r2SCAN with spin–orbit coupling predicts that free holes in AuCsH3N [C2/c] (remark: The undoped crystal's own electrons and holes change the coefficient by 10 μV/K or more up to 10¹⁸ per cm³ at 900 K, and the second set's often at heavier doping and lower temperature too. Those values hang on the gap, and on giving electrons and holes the same relaxation time. r2SCAN usually makes a gap too narrow. HSE06 gives these bands a gap of 1.08 eV) has a (S²σ/τ)_max at T = 300 K of 7.0 ×10¹⁰ W/(m K² s), a (S²σ/τ)_max at T = 600 K of 13 ×10¹⁰ W/(m K² s) and a (S²σ/τ)_max at T = 900 K of 18 ×10¹⁰ W/(m K² s).

r2SCAN with HSE06 band edges gives Cl substituting for O in post-perovskite GeMgO3 [Cmcm] (site 8f at 0 0.37 0.56, in the growth that favours it most) (remark: further charges may be stable) a defect formation energy ΔHD,q (q = +1, EF = EV) of -0.32 eV and a defect formation energy ΔHD,q (q = -1, EF = EV) of 9.14 eV.

r2SCAN meta-GGA predicts that LuSbO4 [P2/c] has an average electron effective mass of 0.40 m0.

GGA-PBEsol gives Ni substituting for Rh in Rh [Fm-3m] (1 in 27) an energy of substitution of 0.3 eV.

GGA-PBEsol gives a (001)-oriented surface of La-Pt-Al compound LaPtAl [Pnma] (15.6 Å film) a mean NN distance of 2.691 angstrom, a height difference between the highest and lowest nuclei in the film of 14.65 angstrom and a minimum nearest-neighbour distance of 2.561 angstrom.

Meep, on r2SCAN with the gap of HSE06 predicts that AgCaLaS2Se [Pnma] has a polarization extinction ratio (PER) of the wire grid at 248 nm of 37.6 dB and an optical transmission through the wire-grid polarizer (WGP) at 248 nm of 42 %.

B1WC predicts that H6Li2O6Pt [P-3] (-0.75% biaxial strain in the (0001) plane) has a computed band gap of 4.4 eV.

r2SCAN shifted to the HSE06 gap predicts that cesium rhenium fluoride (Cs2ReF6) [P-3m1] has a photon energy at which the direct absorption coefficient reaches 1 μm⁻¹ of 4.22 eV, a computed absorption onset energy minus bandgap of 0.06 eV, a photon energy at which the direct absorption coefficient reaches 10 μm⁻¹ of 8.20 eV, an absorption coefficient at 589 nm from direct transitions of 0.00 per μm and a theoretical maximum power conversion efficiency of a 0.5 μm thick solar cell from direct absorption of 0.0 %.